DFT results

InAl4BP6 (Cm) by GFN1-xTB (tight binding) => average volume per atom 20.7 Å³/atom
SrMn2Cl6 (P-31m) by HSE => E_form -1.96 eV/atom
W2MnFe3 (P63/mmc) by r²SCAN => bulk elastic modulus 224 GPa
Cs2NaPuBr5 (Cmc21) by r2SCAN+U => mean Bader atomic volume of cesium 39.7 Å3, mean Bader atomic volume of sodium 10.8 Å3, mean Bader atomic volume of plutonium 26.3 Å3, mean Bader atomic volume of bromine 45.8 Å3
Cd3BeTe4 (I-42m) by HSE => theoretical direct band gap 1.99 eV, ρ 5.64 g/cm3, energy relative to competing phases 23 meV/atom
BaCoSi2 (Pmmn) by r²SCAN => real dielectric function ε_1(633 nm) -1.8, dielectric loss factor ε″ at 633 nm wavelength 13
NaPbB5O9 (P21/c), B vacancy, site 4e at 0.41 0.56 0.13 by r2SCAN with HSE06 band edges => 0–0 transition energy for electron capture starting from charge state -2 3.16 eV, lattice reorganization energy λ (e⁻ capture, initial q = -2) 1.28 eV, average vibrational quantum for electron capture by a centre of charge -2 61 meV, classical barrier for nonradiative electron capture in the -2 charge state 0.68 eV, PL band maximum ħω_max for radiative capture of a CBM electron in charge state -2 1.87 eV, emission linewidth at room temperature for electron capture by the -2 charge state 0.73 eV
Sc3AlSi2(001) (Immm) by r²SCAN => workfunction 2.85 eV
BaCaMgSbAs (Cmc21) by r2SCAN+rVV10 => second-order elastic constant C44 24.2 GPa, second-order elastic constant C55 24.4 GPa, second-order elastic constant C66 35.0 GPa
VWTe4 (Cm) by r2SCAN+rVV10 => theoretical bandgap energy 0.00 eV
Ba2SrI6 (P-62m), uniaxial strain ε = -0.8% along [11-20] by vdW-DF-cx => theoretical minimum direct band gap 2.974 eV
C22H13F (P21) by r2SCAN+rVV10 => average Bader charge of C 0.00 e, average Bader charge of H 0.06 e, average Bader charge of F -0.70 e
Co2RuSi2 (I4/mmm) by PET-OMat-S (machine-learned potential) => minimum optical phonon frequency ω_min at the Γ point (imaginary modes negative) -42.98 cm^-1
SrBe3O4 (P-62c), carbon at the oxygen position, Wyckoff 2d, x = 2/3, y = 1/3, z = 0.25, chemical potentials most favourable to this defect by r2SCAN with HSE06 band edges (remark: further charges may be stable) => formation energy at the VBM for charge state -2 12.31 eV
BaIn2Se4 (Fddd), antisite barium on the indium sublattice, 32h site at (0.09, 0.3, 0.25), under the most favorable growth conditions for the defect by r2SCAN+rVV10 with HSE06 band edges (remark: further charges may be stable) => formation energy at the VBM for charge state 0 2.10 eV, formation energy at the VBM for charge state -1 3.13 eV
Cs2Ga2As2O (C2/m), +2.25% shear deformation between [100] and [010] by SCAN => theoretical bandgap energy 1.18 eV
LaAg5 (F-43m) by vdW-DF-cx => minimum optical phonon frequency ω_min at the Γ point (imaginary modes negative) 58.59 cm^-1
LiBi (P4/mmm) by r2SCAN+rVV10 => magnetic moment 0.00 μB per atom
dihafnium silicide (I4/mcm), dilute solid solution of phosphorus by r²SCAN (remark: it replaces Si) => dissolution enthalpy under solute-saturated conditions -0.06 eV, volume change of the host lattice -3.1 Å³ per solute atom
HfCoP (Pnma) by r²SCAN => pressure coefficient dω/dp of the highest optical phonon 2.8 cm-1/GPa, mode Grüneisen parameter γ(ω_max) 1.51, lowest Grüneisen parameter among modes from 50 cm-1 upward 1.5, incompressibility 219 GPa
In3Al2As5 (R3m), uniaxial strain ε = +3% along [0001] by GGA-PBEsol => minimum optical phonon frequency ω_min at the Γ point (imaginary modes negative) 33.65 cm^-1
YRhP (P213) by r²SCAN (remark: metallic, and in good metals electrons carry most of the heat) => Pugh's ductility index (B/G) 3.14, speed of sound (longitudinal) 5.40 km s⁻¹, speed of sound (transverse waves) 2.55 km s⁻¹, average sound speed v_avg 2.87 km s⁻¹, Debye temperature T_D 321 K, minimal lattice thermal conductivity (k_min) 0.82 W/(m·K)
NiPt2Ag (R-3m), (10-11) surface, ending in half a plane of Ni over Pt by r²SCAN => workfunction 4.97 eV
CuSbAs2 (I-42d), +1.5% biaxial strain parallel to (001) by GGA-PBEsol => theoretical bandgap energy 0.00 eV
3R β-copper(I) thiocyanate (R3m) by r²SCAN => thermal pressure coefficient along the a axis at room temperature 1.9 MPa/K, b-axis thermal pressure coefficient at room temperature 1.9 MPa/K, ∂P_c/∂T at constant strain at room temperature 0.31 MPa/K
CaZn2BiSb (P3m1) by r2SCAN+rVV10 => average volume per atom 26.0 Å³/atom
glassy Sn10Si5S85 by r2SCAN+rVV10 (remark: a learned potential made the glass) => harmonic heat capacity at 500 K 0.584 J g⁻¹ K⁻¹, harmonic heat capacity at 600 K 0.593 J g⁻¹ K⁻¹
X2-YSO, nitrogen at the oxygen position, Wyckoff position 8f (0.09, 0.5, 0.14), at the chemical potential limit most favorable to the defect by r2SCAN with HSE06 band edges => midgap formation energy 1.60 eV
Fe3Ni2Cu3 (P4/mmm) by r²SCAN => E_form -0.02 eV/atom
C7H7AsO4 (P21/c) by r2SCAN+rVV10 => E_form -0.47 eV/atom
Ba2AlGeP (P21/m) by r2SCAN+rVV10 => Al-site V_zz 4.42 ×10²¹ V/m², (V_xx − V_yy)/V_zz at the Al site 0.37, size of the Al NMR quadrupolar coupling C_Q 15.7 MHz, max. NQR freq. (Al) 4.58 MHz, Ge-site V_zz 2.12 ×10²¹ V/m², (V_xx − V_yy)/V_zz at the Ge site 0.84
Cs3TlCd2Br8 (P-3m1) by r2SCAN+rVV10 => E_hull 76 meV/atom, cohesive energy per atom 2.80 eV/atom, ρ 4.31 g/cm3, formation energy E_f calculated with spin–orbit coupling (SOC) -1.410 eV/atom